DFT results

PBEsol, harmonic gives BaTmCuFeO5 in P4mm an ω<sub>max</sub> (PBEsol phonons) of 610 cm⁻¹, a PBEsol minimum phonon frequency ω<sub>min</sub> (negative if imaginary, otherwise set to 0) of 0 cm⁻¹ and a lowest zone-centre optic phonon wavenumber calculated with PBEsol (negative when imaginary) of 80 cm⁻¹.
PBEsol, harmonic predicts that trigonal DyLi<sub>3</sub>Sb<sub>2</sub> in P-3m1 has an ω<sub>max</sub> (PBEsol phonons) of 416 cm⁻¹, a PBEsol minimum phonon frequency ω<sub>min</sub> (negative if imaginary, otherwise set to 0) of 0 cm⁻¹, a lowest zone-centre optic phonon wavenumber calculated with PBEsol (negative when imaginary) of 96 cm⁻¹, a phonon band centre of the Sb sublattice (DFT-PBEsol) of 106 cm⁻¹, a Sb RMS thermal displacement per Cartesian direction at 298 K from PBEsol of 0.091 Å and a Sb RMS thermal displacement per Cartesian direction at 0 K from PBEsol of 0.0387 Å.
PBEsol, harmonic gives NaLa2FeO6 in R-3 an ω<sub>max</sub> (PBEsol phonons) of 686 cm⁻¹, a PBEsol minimum phonon frequency ω<sub>min</sub> (negative if imaginary, otherwise set to 0) of 0 cm⁻¹ and a lowest zone-centre optic phonon wavenumber calculated with PBEsol (negative when imaginary) of 84 cm⁻¹.
PBEsol, harmonic gives orthorhombic Au<sub>3</sub>Ho in Pmmn an ω<sub>max</sub> (PBEsol phonons) of 143 cm⁻¹, a PBEsol minimum phonon frequency ω<sub>min</sub> (negative if imaginary, otherwise set to 0) of 0 cm⁻¹, a lowest zone-centre optic phonon wavenumber calculated with PBEsol (negative when imaginary) of 55 cm⁻¹, a phonon band centre of the Au sublattice (DFT-PBEsol) of 81 cm⁻¹, an Au RMS thermal displacement per Cartesian direction at 298 K from PBEsol of 0.094 Å and an Au RMS thermal displacement per Cartesian direction at 0 K from PBEsol of 0.0347 Å.
PBEsol, harmonic predicts that BaHo2NiO5 in Immm has an ω<sub>max</sub> (PBEsol phonons) of 784 cm⁻¹, a PBEsol minimum phonon frequency ω<sub>min</sub> (negative if imaginary, otherwise set to 0) of 0 cm⁻¹ and a lowest zone-centre optic phonon wavenumber calculated with PBEsol (negative when imaginary) of 47 cm⁻¹.
PBEsol, harmonic gives tetragonal BeRh<sub>2</sub>H<sub>2</sub> in P4/mmm an ω<sub>max</sub> (PBEsol phonons) of 1239 cm⁻¹, a PBEsol minimum phonon frequency ω<sub>min</sub> (negative if imaginary, otherwise set to 0) of 0 cm⁻¹, a lowest zone-centre optic phonon wavenumber calculated with PBEsol (negative when imaginary) of 68 cm⁻¹, a mean H-projected phonon frequency ⟨ω⟩ from PBEsol of 952 cm⁻¹, a H RMS thermal displacement per Cartesian direction at 298 K from PBEsol of 0.147 Å and a H RMS thermal displacement per Cartesian direction at 0 K from PBEsol of 0.1358 Å.
PBEsol, harmonic gives rhombohedral Bi<sub>2</sub>AgKS<sub>4</sub> in R-3m an ω<sub>max</sub> (PBEsol phonons) of 267 cm⁻¹, a PBEsol minimum phonon frequency ω<sub>min</sub> (negative if imaginary, otherwise set to 0) of 0 cm⁻¹, a lowest zone-centre optic phonon wavenumber calculated with PBEsol (negative when imaginary) of 34 cm⁻¹, a phonon band centre of the Ag sublattice (DFT-PBEsol) of 68 cm⁻¹, an Ag RMS thermal displacement per Cartesian direction at 298 K from PBEsol of 0.135 Å and an Ag RMS thermal displacement per Cartesian direction at 0 K from PBEsol of 0.0498 Å.